Calculated properties

Calculations on hole carriers in SrSnTa2O7 (space group I-4m2) with HSE06 + SOC yield a Seebeck coefficient at 300 K (doping 1e+18 per cm³) of 540 μV/K, a Seebeck coefficient at 300 K (doping 1e+19 per cm³) of 342 μV/K, a Seebeck coefficient at 300 K (doping 1e+20 per cm³) of 146 μV/K and a Seebeck coefficient at 300 K (doping 1e+21 per cm³) of 20 μV/K.
With r²SCAN + SOC, we obtain for holes in Ca3SiO (space group Pnma) (remark: The undoped crystal's own electrons and holes change the coefficient by 10 μV/K or more up to 10¹⁸ per cm³ at 600 K and up to 10¹⁹ at 900 K, and the second set's often at heavier doping and lower temperature too. Those values hang on the gap, and on giving electrons and holes the same relaxation time. r2SCAN usually makes a gap too narrow. HSE06 gives these bands a gap of 0.62 eV) a Seebeck coefficient at 300 K (doping 1e+18 per cm³) of 393 μV/K, a Seebeck coefficient at 300 K (doping 1e+19 per cm³) of 210 μV/K, a Seebeck coefficient at 300 K (doping 1e+20 per cm³) of 72 μV/K and a Seebeck coefficient at 300 K (doping 1e+21 per cm³) of 23 μV/K.
Calculations on hole carriers in Ba2Ga2SiO7 (space group P21) with r²SCAN + SOC (remark: The holes are so heavy that they may hop rather than move in bands, which the calculation assumes) yield a Seebeck coefficient at 300 K (doping 1e+18 per cm³) of 749 μV/K, a Seebeck coefficient at 300 K (doping 1e+19 per cm³) of 550 μV/K, a Seebeck coefficient at 300 K (doping 1e+20 per cm³) of 351 μV/K and a Seebeck coefficient at 300 K (doping 1e+21 per cm³) of 144 μV/K.
Calculations on electrons in ScF3 (space group P6/mmm) with HSE06 + SOC yield a Seebeck coefficient at 300 K (doping 1e+18 per cm³) of -696 μV/K, a Seebeck coefficient at 300 K (doping 1e+19 per cm³) of -498 μV/K, a Seebeck coefficient at 300 K (doping 1e+20 per cm³) of -303 μV/K and a Seebeck coefficient at 300 K (doping 1e+21 per cm³) of -120 μV/K.
With r²SCAN + SOC, we obtain for hole carriers in Ba3Zn5In2O11 (space group F-43m) (remark: The holes are so heavy that they may hop rather than move in bands, which the calculation assumes) a Seebeck coefficient at 300 K (doping 1e+18 per cm³) of 760 μV/K, a Seebeck coefficient at 300 K (doping 1e+19 per cm³) of 562 μV/K, a Seebeck coefficient at 300 K (doping 1e+20 per cm³) of 363 μV/K and a Seebeck coefficient at 300 K (doping 1e+21 per cm³) of 165 μV/K.
With HSE06 hybrid DFT, we obtain for hole carriers in In4GeS4 (space group Pa-3) a Seebeck coefficient at 300 K (doping 1e+18 per cm³) of 615 μV/K, a Seebeck coefficient at 300 K (doping 1e+19 per cm³) of 417 μV/K and a Seebeck coefficient at 300 K (doping 1e+20 per cm³) of 225 μV/K.
With HSE06 + SOC, we obtain for n-type conduction in rhombohedral cesium lead trifluoride a Seebeck coefficient at 300 K (doping 1e+18 per cm³) of -468 μV/K, a Seebeck coefficient at 300 K (doping 1e+19 per cm³) of -271 μV/K, a Seebeck coefficient at 300 K (doping 1e+20 per cm³) of -90 μV/K and a Seebeck coefficient at 300 K (doping 1e+21 per cm³) of -20 μV/K.
Calculations on electrons in rock-salt LaAs (space group Fm-3m) with HSE06 + SOC yield a Seebeck coefficient at 300 K (doping 1e+18 per cm³) of -35 μV/K, a Seebeck coefficient at 300 K (doping 1e+19 per cm³) of -41 μV/K, a Seebeck coefficient at 300 K (doping 1e+20 per cm³) of -54 μV/K and a Seebeck coefficient at 300 K (doping 1e+21 per cm³) of -19 μV/K.
Calculations on n-type conduction in Rb3(B12H12)Cl (space group R-3m) with HSE06 + SOC yield a Seebeck coefficient at 300 K (doping 1e+18 per cm³) of -388 μV/K, a Seebeck coefficient at 300 K (doping 1e+19 per cm³) of -199 μV/K and a Seebeck coefficient at 300 K (doping 1e+20 per cm³) of -62 μV/K.
With HSE06 + SOC, we obtain for hole carriers in Ba2MgC6O6N6 (space group R-3) (remark: The holes are so heavy that they may hop rather than move in bands, which the calculation assumes) a Seebeck coefficient at 300 K (doping 1e+18 per cm³) of 779 μV/K, a Seebeck coefficient at 300 K (doping 1e+19 per cm³) of 580 μV/K, a Seebeck coefficient at 300 K (doping 1e+20 per cm³) of 382 μV/K and a Seebeck coefficient at 300 K (doping 1e+21 per cm³) of 182 μV/K.
Calculations on hole carriers in Ca3SbAs (space group Pmmn) with HSE06 + SOC yield a Seebeck coefficient at 300 K (doping 1e+18 per cm³) of 437 μV/K, a Seebeck coefficient at 300 K (doping 1e+19 per cm³) of 246 μV/K and a Seebeck coefficient at 300 K (doping 1e+20 per cm³) of 94 μV/K.
Calculations on hole carriers in ordered In0.5Al0.5P (space group I-42d) with HSE06 + SOC yield a Seebeck coefficient at 300 K (doping 1e+18 per cm³) of 540 μV/K, a Seebeck coefficient at 300 K (doping 1e+19 per cm³) of 346 μV/K, a Seebeck coefficient at 300 K (doping 1e+20 per cm³) of 176 μV/K and a Seebeck coefficient at 300 K (doping 1e+21 per cm³) of 58 μV/K.